* F₆Li₂Te in #162, (101̄1) face, 9.6-Å-thick slab: HSE06 calculated smallest direct gap 5.418 eV